{"formula": "Ag2BeGeS4", "sg": "I-4, tetragonal", "case": "Ge-site Sb (SbGe)", "xc": "r2SCAN with HSE06 band edges", "charge-state transition level (+/0) referenced to the VBM [eV]": 1.36, "charge-state transition level (+/0) under the CBM [eV]": 1.29, "charge-state transition level (0/-) referenced to the VBM [eV]": 1.64, "charge-state transition level (0/-) under the CBM [eV]": 1.02}
{"formula": "Ga2TeS2", "sg": "Cc, monoclinic", "case": "missing Ga atom (VGa), 4a site at (0, 0.07, 0)", "xc": "HSE06", "remark": "further charges may be stable", "charge-state transition level (2-/3-) referenced to the VBM [eV]": 1.92, "charge-state transition level (2-/3-) under the CBM [eV]": 0.61}
{"formula": "β-Ga2O3", "sg": "C2/m", "case": "S on O's site next to Si on Ga's site", "xc": "PBE0", "charge-state transition level (3+/+) referenced to the VBM [eV]": 1.57}
{"formula": "wurtzite gallium arsenide", "sg": "P63mc, hexagonal", "case": "H interstitial (H_i)", "xc": "r2SCAN with HSE06 band edges", "charge-state transition level (+/-) referenced to the VBM [eV]": 0.65, "charge-state transition level (+/-) under the CBM [eV]": 0.70}